1. ZnMg₃O₄ [Pmm2], under biaxial strain of +1.5% in the (001) plane: r2SCAN maximum first-shell Mg–neighbour separation r_max 2.142 Å, (001) out-of-plane strain -1.799 %